Computed values

orthorhombic Cu2Au3Zn (Cmmm) was studied in r²SCAN, where its CIELAB lightness equals 89, its CIE a* equals 4, its b* value equals 21 and its chroma (C*ab) equals 21.
CaMgAu4 (P6/mmm) was studied in r²SCAN, where its CIELAB lightness equals 88, its CIE a* equals -4, its b* value equals 9 and its chroma (C*ab) equals 10.
Within r²SCAN, orthorhombic Ti2NbV2B6 (Cmmm) is found to have a CIELAB lightness of 77, a CIE a* of 1, a b* value of 3 and a chroma (C*ab) of 3.
Within r2SCAN+rVV10, monoclinic PtIn2Bi2Se2 (C2/m) is found to have a CIELAB lightness of 75, a CIE a* of -2, a b* value of -3 and a chroma (C*ab) of 3.